First-principles data

Formula	Symmetry	Theory	Result
C14H18N4O3	P-1	r2SCAN+rVV10	hull distance 206 meV per atom; cohesive energy of the solid 4.75 eV per atom; ρ 1.38 g/cm³
monoclinic Cs3Bi2PuS6	No. 12	r2SCAN+rVV10	hull distance 0.0 meV per atom; cohesive energy of the solid 3.75 eV per atom; ρ 5.74 g/cm³; DFT+SOC formation energy -1.212 eV per atom
rhombohedral Na3Li3MgCl8	No. 166	r2SCAN	hull distance 8 meV per atom; cohesive energy of the solid 3.43 eV per atom; ρ 2.15 g/cm³
monoclinic AgGa2O2(PO4)	No. 15	r2SCAN	hull distance 75 meV per atom; cohesive energy of the solid 4.78 eV per atom; ρ 4.90 g/cm³